DFT results

| compound | symmetry | method | average distance from Sr to its 8 nearest neighbors [Å] |
|---|---|---|---|
| BaSrSi4 | C222_1 | DFT (r2SCAN) | 3.323 |